First-principles data

Crystal	Space group	Case	Functional	Atomic volume [Å^3/atom]
Rh3Cu7	Cm	-	SevenNet-l3i5 (machine-learned potential)	13
In2WO5(O2)	Pna21	no spin	r2SCAN+rVV10	12